First-principles data

## CaFe2O4-type BaDy₂O₄
DFT-r2SCAN results
50 K vibrational entropy: 15.4 J/(mol K)
100 K vibrational entropy: 52.5 J/(mol K)
200 K vibrational entropy: 123.2 J/(mol K)
298 K vibrational entropy: 178.5 J/(mol K)
600 K vibrational entropy: 289.8 J/(mol K)
1000 K vibrational entropy: 376.6 J/(mol K)

## monoclinic BeP₂O₆ (beryllium metaphosphate) in P2₁/c
DFT-r2SCAN results
50 K vibrational entropy: 7.2 J/(mol K)
100 K vibrational entropy: 27.9 J/(mol K)
200 K vibrational entropy: 73.8 J/(mol K)
298 K vibrational entropy: 117.9 J/(mol K)
600 K vibrational entropy: 228.6 J/(mol K)
1000 K vibrational entropy: 329.4 J/(mol K)

## TiFeRhGa in F-43m
DFT-r2SCAN results
50 K vibrational entropy: 4.0 J/(mol K)
100 K vibrational entropy: 24.8 J/(mol K)
200 K vibrational entropy: 71.6 J/(mol K)
298 K vibrational entropy: 106.4 J/(mol K)
600 K vibrational entropy: 172.8 J/(mol K)
1000 K vibrational entropy: 223.2 J/(mol K)

## hexagonal BaGeSi₃O₉ in P6̄c2
DFT-r2SCAN results
50 K vibrational entropy: 17 J/(mol K)
100 K vibrational entropy: 56 J/(mol K)
200 K vibrational entropy: 143 J/(mol K)
298 K vibrational entropy: 223 J/(mol K)
600 K vibrational entropy: 409 J/(mol K)
1000 K vibrational entropy: 571 J/(mol K)

## MgPdO3 in R3c
DFT-r2SCAN results
50 K vibrational entropy: 2.0 J/(mol K)
100 K vibrational entropy: 11.5 J/(mol K)
200 K vibrational entropy: 42.0 J/(mol K)
298 K vibrational entropy: 73.0 J/(mol K)
600 K vibrational entropy: 146.0 J/(mol K)
1000 K vibrational entropy: 206.0 J/(mol K)

## Ba2GeSe2S2 in P21/m
r²SCAN+rVV10 results
50 K vibrational entropy: 44.8 J/(mol K)
100 K vibrational entropy: 111.3 J/(mol K)
200 K vibrational entropy: 207.2 J/(mol K)
298 K vibrational entropy: 270.9 J/(mol K)
600 K vibrational entropy: 389.2 J/(mol K)
1000 K vibrational entropy: 477.4 J/(mol K)

## monoclinic K₆Si₂O₇ in P2₁/c
DFT-r2SCAN results
50 K vibrational entropy: 38 J/(mol K)
100 K vibrational entropy: 125 J/(mol K)
200 K vibrational entropy: 273 J/(mol K)
298 K vibrational entropy: 382 J/(mol K)
600 K vibrational entropy: 609 J/(mol K)
1000 K vibrational entropy: 790 J/(mol K)

## hexagonal CaSO₄ (calcium sulfate) in P6₄22
DFT-r2SCAN results
50 K vibrational entropy: 7.8 J/(mol K)
100 K vibrational entropy: 30.0 J/(mol K)
200 K vibrational entropy: 73.8 J/(mol K)
298 K vibrational entropy: 109.2 J/(mol K)
600 K vibrational entropy: 189.0 J/(mol K)
1000 K vibrational entropy: 258.0 J/(mol K)
expt.: standard entropy = 108.4 J/(mol K) (soluble β, 298.15 K)

## monoclinic arsenic telluride (As2Te3)
r²SCAN+rVV10 results
50 K vibrational entropy: 41.0 J/(mol K)
100 K vibrational entropy: 98.5 J/(mol K)
200 K vibrational entropy: 175.0 J/(mol K)
298 K vibrational entropy: 222.5 J/(mol K)
600 K vibrational entropy: 308.5 J/(mol K)
1000 K vibrational entropy: 372.0 J/(mol K)
expt.: standard entropy = 54.1 cal/(mol K) (298.15 K, crystalline, adiabatic calorimetry)

## orthorhombic Ba₃NbF₁₀ in Cmcm
DFT-r2SCAN results
50 K vibrational entropy: 39 J/(mol K)
100 K vibrational entropy: 120 J/(mol K)
200 K vibrational entropy: 272 J/(mol K)
298 K vibrational entropy: 388 J/(mol K)
600 K vibrational entropy: 616 J/(mol K)
1000 K vibrational entropy: 790 J/(mol K)

## orthorhombic Na₃TlO₂ in Pnma
DFT-r2SCAN results
50 K vibrational entropy: 17.4 J/(mol K)
100 K vibrational entropy: 55.2 J/(mol K)
200 K vibrational entropy: 124.8 J/(mol K)
298 K vibrational entropy: 175.8 J/(mol K)
600 K vibrational entropy: 274.8 J/(mol K)
1000 K vibrational entropy: 349.8 J/(mol K)

## Cr3AlC2 in P63/mmc
DFT-r2SCAN results
50 K vibrational entropy: 3.0 J/(mol K)
100 K vibrational entropy: 19.8 J/(mol K)
200 K vibrational entropy: 66.6 J/(mol K)
298 K vibrational entropy: 107.4 J/(mol K)
600 K vibrational entropy: 197.4 J/(mol K)
1000 K vibrational entropy: 270.0 J/(mol K)

## monoclinic Ba₂AlH₇ in C2/c
DFT-r2SCAN results
50 K vibrational entropy: 20 J/(mol K)
100 K vibrational entropy: 52 J/(mol K)
200 K vibrational entropy: 101 J/(mol K)
298 K vibrational entropy: 141 J/(mol K)
600 K vibrational entropy: 249 J/(mol K)
1000 K vibrational entropy: 355 J/(mol K)

## rhombohedral HfTa(PO₄)₃ in R3c
DFT-r2SCAN results
50 K vibrational entropy: 26 J/(mol K)
100 K vibrational entropy: 82 J/(mol K)
200 K vibrational entropy: 194 J/(mol K)
298 K vibrational entropy: 292 J/(mol K)
600 K vibrational entropy: 517 J/(mol K)
1000 K vibrational entropy: 712 J/(mol K)

## tetragonal MgBeSn₂As₄ in I4̄
r²SCAN+rVV10 results
50 K vibrational entropy: 32.0 J/(mol K)
100 K vibrational entropy: 88.8 J/(mol K)
200 K vibrational entropy: 185.6 J/(mol K)
298 K vibrational entropy: 253.6 J/(mol K)
600 K vibrational entropy: 385.6 J/(mol K)
1000 K vibrational entropy: 486.4 J/(mol K)

## monoclinic RbLu(SO₄)₂ in P2/c
DFT-r2SCAN results
50 K vibrational entropy: 28 J/(mol K)
100 K vibrational entropy: 82 J/(mol K)
200 K vibrational entropy: 174 J/(mol K)
298 K vibrational entropy: 246 J/(mol K)
600 K vibrational entropy: 407 J/(mol K)
1000 K vibrational entropy: 546 J/(mol K)